Within r2SCAN, AcCoC2 [P4_1] is found to have a volume of the unit cell (Z = 4) of 232.5 Å³.

Within r2SCAN+rVV10, Zr3TaS8 [R-3m] is found to have a volume of the unit cell (hexagonal axes) of 800.6 Å³ and a number of formula units Z of 3.